* Ga4P3Bi [I-42m]: optB88-vdW volume of the conventional unit cell 382.5 Å³, number of formula units Z 2, volume per atom 23.91 Å³
* titanium platinum sulfide (TiPtS4) [P3m1]: PBE+D3(BJ) volume of the unit cell (6 atoms) 112.8 Å³
* intermetallic La8PtAu2 [C2/m]: PET-MAD-S 1.6 (machine-learned potential) volume of the unit cell 667.1 Å³, number of atoms in the cell 22
* W3ZrGeSi4 [Cm]: DFT (PBEsol) unit-cell volume (18 atoms) 266.6 Å³, volume per atom 14.81 Å³
* CsInB2N2 [R-3m]: r2SCAN+rVV10 unit cell volume (hexagonal axes) 1707 Å³, number of atoms in the cell 72
* YbSbO4 [I4_1/amd]: DFT (r2SCAN) unit cell volume (24 atoms) 336.5 Å³
* molybdenum technetium carbide (Mo2TcC) [R-3m]: DFT (r2SCAN) unit cell volume (hexagonal axes) 156.0 Å³, number of atoms in the cell 12
* YPb2 [I41/amd]: DFT (r2SCAN) unit-cell volume (24 atoms) 682.8 Å³
* sodium gold thorium telluride (NaAuThTe3) [Cmcm]: r2SCAN+rVV10 unit-cell volume 736.8 Å³, number of formula units Z 4, volume per atom 30.70 Å³
* Cd3Zn3S4Te2 [P3m1]: OFR2 volume of the unit cell (12 atoms) 298.0 Å³, volume per atom 24.83 Å³
* cesium lithium manganese telluride (CsLiMnTe2) [I-4m2]: hybrid DFT (HSE06) (remark: not the ground state) unit cell volume 334.8 Å³, number of atoms in the cell 10, volume per atom 33.48 Å³
* Fe2MnNi5 [Pmmm]: DFT (PBEsol) cell volume (Z = 1) 86.68 Å³
* Ba2LuTaO6 [Fm-3m]: PET-OMAD-S+D3(BJ) (machine-learned potential) conventional cell volume (Z = 4) 569.6 Å³
* Ga7As3Sb4 [Cm]: DFT (PBEsol) cell volume V 725.7 Å³, number of formula units Z 2, volume per atom 25.92 Å³
* gallium aluminum selenide (GaAlSe3) [Cc]: DFT (PBEsol) cell volume (20 atoms) 490.8 Å³, volume per atom 24.54 Å³
* intermetallic VCoCuAl [P4mm]: DFT (PBE) volume of the unit cell 49.80 Å³, number of formula units Z 1, volume per atom 12.45 Å³